First-principles data

Q: What does MS-B86bl give for Mo2Pd5Ir (Amm2)?
A: The unit cell volume is 234.1 Å³ and the number of formula units Z is 2.

Q: What does HSE06 hybrid DFT give for VSnO2 (R-3m)?
A: The conventional cell volume (hexagonal axes) is 162.8 Å³ and the number of formula units Z is 3.

Q: What does DFT (PBEsol) give for Pd8Cu2In (C2/m)?
A: The volume of the conventional unit cell is 317.2 Å³ and the number of formula units Z is 2.

Q: What does r2SCAN meta-GGA give for Mg7S2Se3Te2 (R3m)?
A: The unit cell volume (hexagonal axes) is 1141 Å³ and the number of atoms in the cell is 42.

Task: estimate the HSEsol result for TaMoPtNi (Pmmm).
Answer: unit-cell volume 56.75 Å³ and number of formula units Z 1

Task: estimate the r2SCAN meta-GGA result for Mn4NiIr3 (P4/mmm).
Answer: unit cell volume (8 atoms) 106.0 Å³

Task: estimate the r2SCAN meta-GGA result for Sc4Os3In (P4/mmm).
Answer: unit cell volume 141.1 Å³ and number of formula units Z 1

Task: estimate the HSEsol result for NaYTe4O10 (P42/nbc).
Answer: cell volume V 1052 Å³ and number of atoms in the cell 64

Task: estimate the HISS+SOC result for PdAu6Sn (I4/mmm).
Answer: volume of the unit cell (16 atoms) 278.2 Å³

Task: estimate the PET-OMat-S (machine-learned potential) result for Ba4Rh2AuZn (P-6m2).
Answer: volume of the conventional unit cell 310.4 Å³ and number of atoms in the cell 8

Task: estimate the PET-MAD-S 1.6 (machine-learned potential) result for RbLiHgF6 (P312).
Answer: conventional cell volume 156.4 Å³, number of formula units Z 1 and volume per atom 17.37 Å³

Q: What does EAM (force field) give for FePtNi2 (Cmmm)?
A: The unit-cell volume (8 atoms) is 91.56 Å³ and the volume per atom is 11.45 Å³.

Task: estimate the rigid-ion Morse (force field) result for BaMg2O3 (Immm).
Answer: unit cell volume 160.0 Å³ and number of atoms in the cell 12

Q: What does PET-OMat-S (machine-learned potential) give for Mo3Sb (Pm-3n)?
A: The volume of the unit cell is 133.2 Å³, the number of atoms in the cell is 8 and the volume per atom is 16.65 Å³.

Task: estimate the B3LYP result for Ba2TbNbO6 (I4/m).
Answer: unit cell volume 311.2 Å³ and number of atoms in the cell 20

Q: What does SevenNet-l3i5 (machine-learned potential) give for SnGe3SeSTe2 (Pm)?
A: The unit cell volume is 216.0 Å³ and the number of formula units Z is 1.

Q: What does r2SCAN meta-GGA give for zinc-blende ZnS?
A: The volume of the unit cell (Z = 4) is 156.6 Å³.

Q: What does vdW-DF3-opt1 give for SiSe2 (P42/mnm)?
A: The unit cell volume (6 atoms) is 126.7 Å³.

Task: estimate the rSCAN result for wurtzite AlN (P63mc).
Answer: unit cell volume 41.63 Å³, number of atoms in the cell 4 and volume per atom 10.41 Å³

Q: What does r2SCAN meta-GGA give for Mg3NBi (Pm-3m)?
A: The unit cell volume is 84.45 Å³, the number of atoms in the cell is 5 and the volume per atom is 16.89 Å³.

Task: estimate the DFT (PBEsol) result for Pd (Fm-3m).
Answer: cell volume (4 atoms) 58.39 Å³

Task: estimate the DFT (PBEsol) result for IrCoNi2Al4 (Cm).
Answer: unit cell volume (Z = 4) 388.5 Å³

Task: estimate the Tersoff (force field) result for zinc-blende SiGe (F-43m).
Answer: unit cell volume 170.2 Å³ and number of atoms in the cell 8

Q: What does DFT (PBEsol) give for Hf2Ir3CuSi4 (P-4m2)?
A: The cell volume V (Z = 1) is 151.2 Å³.